Boltzmann equation in the hybrid HSE06 run on Mg4ZnSe5 (space group R3m) finished: coherence fraction κ_C/κ_L at 300 K (HSE06, BTE) = 0.93 %, κ_L anisotropy (max/min) at 300 K from the HSE06 phonon BTE = 1.40, lattice contribution to the thermal conductivity at 300 K, minimized over direction (Boltzmann equation, HSE06 hybrid functional) = 10.84 W/(m K), phonon ⟨Γ/ω⟩ at 300 K (HSE06, BTE) = 0.78 %, HSE06-BTE ⟨κ_l⟩ at 300 K = 13.70 W/(m K), average lattice thermal conductivity at 300 K for a grain size of 20 nm (HSE06) = 3.7 W/(m K)